Simulation summary

PBEsol gives Y$_2$Cl$_3$Br$_3$ [Pm] a cell volume of 223.5 Å³, a number of formula units Z of 1 and a volume per atom of 27.93 Å³.